Simulation summary

Q: What does r2SCAN+DMFT at 600 K with a fixed double counting, paramagnetic give for Zr2TaFe6 (No. 166)?
A: The energy gap from paramagnetic DMFT is 0.0 eV.